Calculations on CsNaBi2Ti4O12 in Amm2 (-1% biaxial strain in the (001) plane) with HSE06 yield a longest Na bond length in the first coordination shell of 2.618 Å and an ε⊥ (normal to the (001) plane) of 1.185 %.